DFT results

Pr2NiTiO6 (space group Fm-3m)
functional: MACE-MPA-0 (machine-learned potential)
volume of the unit cell (Z = 4): 482.3 Å³
volume per atom: 12.06 Å³

Sr2TeAt2 (space group P-3m1)
functional: r2SCAN+rVV10
volume of the unit cell: 217.9 Å³
number of formula units Z: 1
volume per atom: 43.58 Å³

Ti2Zr3VN6 (space group P-3m1)
functional: r²SCAN
volume of the unit cell: 127.7 Å³
number of formula units Z: 1

ZnHf (space group Pm-3m)
functional: PBEsol
volume of the unit cell (Z = 1): 34.59 Å³

LiFeS2 (space group I41/amd)
functional: PBEsol
volume of the unit cell (16 atoms): 228.3 Å³

Ga4CdSb4Se (space group R3m)
functional: HSE06
volume of the unit cell (hexagonal axes, Z = 3): 867.4 Å³
volume per atom: 28.91 Å³

Sn2Hf2S5 (space group C2/m)
functional: r2SCAN+rVV10
volume of the unit cell: 873.4 Å³
number of atoms in the cell: 36

GaInPtCa2As3 (space group P3m1)
functional: r2SCAN+rVV10
volume of the unit cell (Z = 1): 184.5 Å³

1T-HfSe2 (space group P-3m1)
functional: HSE06+D3
volume of the unit cell (Z = 1): 76.52 Å³

AlV5 (space group Cmmm)
functional: PBEsol
volume of the unit cell (Z = 2): 159.5 Å³

CuSbTe (space group Pnma)
functional: HISS
volume of the unit cell (Z = 4): 342.0 Å³

Ga7Sb6As (space group R3m)
functional: LDA
volume of the unit cell (hexagonal axes, Z = 3): 1134 Å³

K2Hf3Se6 (space group P-31m)
functional: r²SCAN
volume of the unit cell: 300.2 Å³
number of atoms in the cell: 11

HgMgAs8 (space group C222_1)
functional: r²SCAN
volume of the unit cell: 970.8 Å³
number of formula units Z: 4

BiNb2TaO10 (space group P-4)
functional: PET-OMat-S+D3(BJ) (machine-learned potential)
volume of the unit cell (Z = 1): 198.8 Å³

In5Al2As5Bi2 (space group R3m)
functional: PET-MAD-S 1.6 (machine-learned potential)
volume of the unit cell (hexagonal axes): 1232 Å³
number of atoms in the cell: 42

SnIn (space group Fddd)
functional: HISS
volume of the unit cell: 427.5 Å³
number of atoms in the cell: 16

ordered YTe0.2Se0.8 (space group C2/m)
functional: r2SCAN+rVV10
volume of the unit cell (20 atoms): 493.0 Å³
volume per atom: 24.65 Å³

BaSrHfTiO6 (space group Pmm2)
functional: MACE-MPA-0 (machine-learned potential)
volume of the unit cell: 137.7 Å³
number of atoms in the cell: 10

Sn3LiNaO7 (space group P-1)
functional: r2SCAN+rVV10
volume of the unit cell: 314.2 Å³
number of atoms in the cell: 24

ScAlSe3 (space group C2/m)
functional: r²SCAN
volume of the unit cell (20 atoms): 489.6 Å³

Ga2NiRh3 (space group P-3m1)
functional: PBEsol
volume of the unit cell (Z = 1): 77.77 Å³

CuPH (space group P4/nmm)
functional: PBEsol
volume of the unit cell (6 atoms): 78.48 Å³

ordered Mg0.25Zn0.75Co (space group P4/mmm)
functional: HSE06
volume of the unit cell: 107.5 Å³
number of atoms in the cell: 8